Simulation summary

crystal, symmetry, system, theory, remark, result, observed
cubic La3TlC, "Pm-3m, #221", "neutral interstitial La, 35-site supercell", PBEsol, -, density of states within about 0.4 eV of the Fermi energy 0.699 states/eV per atom, -
orthorhombic HfIrSn, "Pnma, #62", -, HSE06, -, density of states within about 0.4 eV of the Fermi energy 0.360 states/eV per atom, -
tetragonal Y2Ge2Bi, "P4/mbm, #127", "Cd at the Bi position, site fraction 1/6", HSE06, -, density of states within about 0.4 eV of the Fermi energy 0.393 states/eV per atom, -
tetragonal TaTi5C3N3, "P4mm, #99", -, PBEsol, -, density of states within about 0.4 eV of the Fermi energy 0.326 states/eV per atom; VRH shear modulus G 208.1 GPa; Hill-averaged Young's modulus 505.6 GPa; elastic stiffness constant C11 556.1 GPa; elastic stiffness constant C12 197.0 GPa; elastic stiffness constant C13 132.7 GPa, -
Ti2O3, Ia-3, -, PBEsol, -, density of states within about 0.4 eV of the Fermi energy 0.724 states/eV per atom; DOS spin polarization near E_F 44.67 %; VRH shear modulus G 62.59 GPa; Hill-averaged Young's modulus 170.5 GPa; elastic stiffness constant C11 284.8 GPa; elastic stiffness constant C12 166.9 GPa, Ti2O3 (R-3c): shear modulus 94.5 GPa
monoclinic Cu3Al2NiO6, "C2/m, #12", -, HSE06, -, density of states within about 0.4 eV of the Fermi energy 0.075 states/eV per atom; DOS spin polarization near E_F 100 %; maximum spin magnetic moment on a single atom 1.703 μ_B; alloy formation enthalpy from the R-3m parent compounds CuNiO2 and CuAlO2 -22.53 meV/atom, -
tetragonal Fe2TlS2, "I4/mmm, #139", "neutral S-on-Tl antisite, 25-site supercell", PBEsol, -, density of states within about 0.4 eV of the Fermi energy 0.491 states/eV per atom, -
tetragonal WIr2Pt2, "P4/n, #85", "(2,2) superlattice", r2SCAN-L, -, density of states within about 0.4 eV of the Fermi energy 0.866 states/eV per atom, -
tetragonal CaIrPtGe2, "P4/nmm, #129", -, HSE12s, -, density of states within about 0.4 eV of the Fermi energy 0.288 states/eV per atom, -
hexagonal NbB2, "P63/mmc, #194", -, MS-PBEl, -, density of states within about 0.4 eV of the Fermi energy 0.112 states/eV per atom, -
tetragonal ZrMnGa5, "P4/mmm, #123", "neutral Mn monovacancy, 28-site supercell", BEEF-vdW, -, density of states within about 0.4 eV of the Fermi energy 0.471 states/eV per atom; DOS spin polarization near E_F -13.43 %; total magnetization of the cell 5.35 μ_B; maximum spin magnetic moment on a single atom 2.049 μ_B, -
triclinic La6Sn2Te3S, "P-1, #2", "Hf at the La position (next to 2 S, 1 Sn and 3 Te), site fraction 1/18", r2SCAN, -, density of states within about 0.4 eV of the Fermi energy 0.399 states/eV per atom, -
tetragonal Rh5Ni, "P4/mmm, #123", -, vdW-DF2, -, density of states within about 0.4 eV of the Fermi energy 1.828 states/eV per atom, -
orthorhombic MnPd5, "Amm2, #38", -1.5% [100] uniaxial strain, r2SCAN, -, density of states within about 0.4 eV of the Fermi energy 1.190 states/eV per atom; strain energy 1.361 meV/atom; uniaxial normal stress (compression negative) -2.396 GPa, -
cubic RbFeCl3, "Pm-3m, #221", -1.5% [001] uniaxial strain, PBEsol, "doubtful: the average over energy may be far from the value at the Fermi level itself, and can even change the other way", density of states within about 0.4 eV of the Fermi energy 0.831 states/eV per atom, -
Ta6MoW4Ru, Imm2, -, HSE06, -, density of states within about 0.4 eV of the Fermi energy 0.473 states/eV per atom, -
monoclinic ZrNi12, "C2/m, #12", "Au at the Ni position (12-fold site), site fraction 1/24", r2SCAN, -, density of states within about 0.4 eV of the Fermi energy 1.173 states/eV per atom; DOS spin polarization near E_F -62.34 %; total magnetization of the cell 11.51 μ_B; maximum spin magnetic moment on a single atom 0.658 μ_B, -
trigonal Sn5S6Te4, "P3m1, #156", "biaxial ε_∥ = -1.6%, (0001) plane", rev-vdW-DF2, -, density of states within about 0.4 eV of the Fermi energy 0.438 states/eV per atom; mean in-plane stress σ_∥ (positive = tensile) -1.417 GPa, -
tetragonal Mg14AgIn, "P4/mmm, #123", -, HSE12, -, density of states within about 0.4 eV of the Fermi energy 0.355 states/eV per atom, -
FeRuNi2Au4, P4mm, 1 + 1 superlattice, PBEsol, -, density of states within about 0.4 eV of the Fermi energy 0.940 states/eV per atom; DOS spin polarization near E_F -25.97 %; maximum spin magnetic moment on a single atom 2.752 μ_B, -
orthorhombic NbIr, "Pmma, #51", "vanadium at the Nb position (site 2 of 2), site fraction 1/12", r2SCAN+SOC, -, density of states within about 0.4 eV of the Fermi energy 0.862 states/eV per atom, -
V5B2C, I4/mcm, "neutral B interstitial, 32-atom cell", HSE06, -, density of states within about 0.4 eV of the Fermi energy 0.242 states/eV per atom, -
monoclinic CrAsS2, "C2/m, #12", same cell size and shape as CrSbS2, HSE06, -, density of states within about 0.4 eV of the Fermi energy 0.165 states/eV per atom; maximum spin magnetic moment on a single atom 2.964 μ_B, -
tetragonal TaMo4, "I4/mmm, #139", -, vdW-DF3-opt1, -, density of states within about 0.4 eV of the Fermi energy 0.521 states/eV per atom, -